Formula; Space group; Functional; Result
AlNbO4; No. 65; SCAN+rVV10; "cell volume (12 atoms) 122.6 Å³; volume per atom 10.21 Å³"
Ge4Si3C; No. 156; r2SCAN meta-GGA; cell volume (Z = 1) 151.1 Å³
Ca2LuWO6; No. 12; r2SCAN+D3(BJ)-ATM; "cell volume (Z = 2) 254.2 Å³; volume per atom 12.71 Å³"
D022 TaNi3; No. 139; EAM (force field); "cell volume 94.83 Å³; number of atoms in the cell 8; volume per atom 11.85 Å³"
Ta2OsB2; Pmmn; DFT (PBEsol); "cell volume 117.4 Å³; number of atoms in the cell 10"
Sn2AsTe; No. 166; DFT (PBEsol); "cell volume (hexagonal axes) 321.7 Å³; number of atoms in the cell 12; volume per atom 26.81 Å³"
Cu3Al; Pmmn; EAM (force field); cell volume (8 atoms) 99.43 Å³
CdHgSe2; No. 115; PET-MAD-S 1.6 (machine-learned potential); "cell volume 117.3 Å³; number of formula units Z 1"
Na2HfCl2Br4; No. 12; PET-OMAD-S (machine-learned potential); "cell volume 534.1 Å³; number of formula units Z 2; volume per atom 29.67 Å³"
K2WSe4; No. 62; r2SCAN+rVV10; "cell volume 862.7 Å³; number of atoms in the cell 28"
Sn2C3Si3; No. 156; DFT-LDA; "cell volume 118.2 Å³; number of atoms in the cell 8"
AgAlZrSe4; No. 82; r2SCAN meta-GGA; "cell volume 395.9 Å³; number of atoms in the cell 14"